formula	space group	method	result
Y2OS2	P21/c, No. 14	DFT (r2SCAN)	energy above the convex hull 11 meV per atom; cohesive energy 6.35 eV/atom; calculated density 4.43 g/cc
ReO2Cl3	Pnnm, No. 58	r2SCAN+rVV10	energy above the convex hull 2 meV per atom; cohesive energy 4.11 eV/atom; calculated density 4.38 g/cc; formation enthalpy with spin-orbit coupling -1.155 eV/atom
CuPb3Ge5O14	C2/c, No. 15	r2SCAN+U	energy above the convex hull 0.0 meV per atom; calculated density 6.67 g/cc; formation enthalpy with spin-orbit coupling -1.660 eV/atom
Fr2YbF6	P-62m	DFT (r2SCAN)	energy above the convex hull 73 meV per atom; calculated density 7.22 g/cc; formation enthalpy with spin-orbit coupling -3.101 eV/atom